First-principles data

r2SCAN with HSE06 band edges run on platinum manganese on top of a-ZrO2 (remark: a learned potential made the glass; doubtful) finished: φ_Bp = 3.33 eV
r2SCAN with HSE06 band edges run on Rh3Mo on top of a-HfO2 (remark: a learned potential made the glass; doubtful) finished: φ_Bp = 3.457 eV
r2SCAN with HSE06 band edges run on Y3Tl on amorphous ZrO2 (remark: a learned potential made the glass; doubtful) finished: φ_Bp = 4.325 eV
r2SCAN with HSE06 band edges run on crystalline PtTa on amorphous Al2O3 with 4.5 O/nm² between them (remark: a learned potential made the glass; doubtful) finished: φ_Bp = 3.836 eV
r2SCAN with HSE06 band edges run on crystalline platinum on top of a-ZrO2 (remark: a learned potential made the glass; doubtful) finished: φ_Bp = 2.603 eV
r2SCAN with HSE06 band edges run on largely disordered barium on top of a-HfO2, interfacial oxygen 2 nm⁻² (remark: a learned potential made the glass; doubtful) finished: φ_Bp = 4.62 eV
r2SCAN with HSE06 band edges run on CrTi on top of a-HfSiO4 (remark: a learned potential made the glass; doubtful) finished: φ_Bp = 4.657 eV
r2SCAN with HSE06 band edges run on crystalline ZrAlN2 on amorphous HfSiO4 with 4.5 O/nm² between them (remark: a learned potential made the glass; doubtful) finished: φ_Bp = 4.656 eV
r2SCAN with HSE06 band edges run on Ta3Ag on top of a-HfO2 (remark: a learned potential made the glass; doubtful) finished: φ_Bp = 4.138 eV
r2SCAN with HSE06 band edges run on Ni3Mg on amorphous ZrO2 (remark: a learned potential made the glass; doubtful) finished: φ_Bp = 4.139 eV
r2SCAN+rVV10 with HSE06 band edges run on orthorhombic Bi2GeO5(100) with a cubic tetrairon nitride (100) overlayer (remark: this method failed a lab check: a barrier's change between two metals on one substrate) finished: φ_Bp = 2.33 eV
r2SCAN with HSE06 band edges run on crystalline YZrN2 on top of a-Al2O3, interfacial oxygen 7 nm⁻² (remark: a learned potential made the glass; doubtful) finished: φ_Bp = 2.241 eV
r2SCAN with HSE06 band edges run on gallium nitride (10-10) covered by a-SiO2 (remark: a learned potential made the glass; not checked against measurements) finished: hole barrier height = 0.81 eV, CBM of SiO2 above the VBM of GaN = 5.75 eV [experimental value: the interface of GaN with SiO2: valence band offset = 3.2 eV (GaN's edge is the higher, jet vapour deposited SiO2, F-N plot)]
r2SCAN+rVV10 with HSE06 band edges run on cubic lead selenide (110) with an orthorhombic Fe3Al2Si4(010) overlayer (remark: this method failed a lab check: a barrier's change between two metals on one substrate) finished: φ_Bp = 0.394 eV
r2SCAN+rVV10 with HSE06 band edges run on single-layer lead iodide supported on bismuth(01-12) (remark: this method failed a lab check: a barrier's change between two contacts, against spectra) finished: φ_Bp = 2.659 eV
r2SCAN with HSE06 band edges run on crystalline AlCr on top of a-ZrO2, interfacial oxygen 4.5 nm⁻² (remark: a learned potential made the glass; doubtful) finished: φ_Bp = 4.114 eV
r2SCAN with HSE06 band edges run on crystalline Mo3VC4 on top of a-ZrO2, interfacial oxygen 4.5 nm⁻² (remark: a learned potential made the glass; doubtful) finished: φ_Bp = 3.775 eV
r2SCAN with HSE06 band edges run on PtV on top of a-HfSiO4 (remark: a learned potential made the glass; doubtful) finished: φ_Bp = 4.354 eV
r2SCAN with HSE06 band edges run on Fe3Cu on top of a-SiO2 (remark: a learned potential made the glass; doubtful) finished: φ_Bp = 5.152 eV
r2SCAN with HSE06 band edges run on crystalline IrPt on top of a-ZrO2, interfacial oxygen 2 nm⁻² (remark: a learned potential made the glass; doubtful) finished: φ_Bp = 2.556 eV
r2SCAN with dielectric-dependent hybrid r2SCAN band edges run on silicon(001) covered by a-Hf0.9Si0.1O2 (remark: a learned potential made the glass; this method failed its lab check) finished: hole barrier height = 3.77 eV, CBM of Hf0.9Si0.1O2 above the VBM of Si = 2.79 eV
r2SCAN with HSE06 band edges run on Ti3Tl on top of a-ZrO2 (remark: a learned potential made the glass; doubtful) finished: φ_Bp = 4.134 eV
r2SCAN with HSE06 band edges run on NiSi3 on top of a-Al2O3 (remark: a learned potential made the glass; doubtful) finished: φ_Bp = 4.34 eV
r2SCAN with hybrid band edges run on amorphous Al0.7Sm0.3O1.5 on GaN (remark: a learned potential made the glass; 4f levels left out) finished: hole barrier height = 1.275 eV